Calculated properties

compound & symmetry & theory & result \\
\hline
intermetallic V$_{2}$Zn$_{3}$ & I4/mmm & r²SCAN & formation energy relative to the convex hull 0.0 meV per atom; cohesive energy 2.89 eV/atom; DOS at the Fermi level 0.36 per eV per atom; bare Sommerfeld coefficient 4.20 mJ/(mol K²); ρ 7.15 g/cm^3 \\
Ca$_{6}$TaO$_{8}$ (calcium tantalum oxide) & Fm$\bar{3}$m & r²SCAN & formation energy relative to the convex hull 77 meV per atom; cohesive energy 6.03 eV/atom; DOS at the Fermi level 0.31 per eV per atom; bare Sommerfeld coefficient 10.9 mJ/(mol K²); ρ 4.28 g/cm^3; SOC-corrected formation energy -3.148 eV/atom \\
Sc4GaC2S & P-6m2 & r²SCAN & formation energy relative to the convex hull 52 meV per atom; cohesive energy 5.71 eV/atom; DOS at the Fermi level 0.33 per eV per atom; bare Sommerfeld coefficient 6.24 mJ/(mol K²); ρ 3.86 g/cm^3 \\
intermetallic CaMg$_{9}$Ag$_{2}$ & I4$_{1}$/amd & r²SCAN & formation energy relative to the convex hull 24 meV per atom; cohesive energy 2.03 eV/atom; DOS at the Fermi level 0.46 per eV per atom; bare Sommerfeld coefficient 12.8 mJ/(mol K²); ρ 2.87 g/cm^3 \\